Simulation summary

r2SCAN run on Y3Cu in Cmcm finished: largest sphere-integrated spin magnetisation = 0.23 Bohr magnetons
r2SCAN+U run on Ba3CrTi2O9 in #12 finished: largest sphere-integrated spin magnetisation = 1.72 Bohr magnetons